* MgAs2 [I4122]: r²SCAN formation energy relative to the convex hull 46 meV atom⁻¹, atomisation energy per atom 2.91 eV atom⁻¹, density 3.98 g/cm3